{"compound": "Sc3Bi2Se", "space_group": "C2/m", "method": "r2SCAN+rVV10", "Re(ε) at 633 nm": 7.7, "imaginary part of the relative permittivity at 633 nm": 12}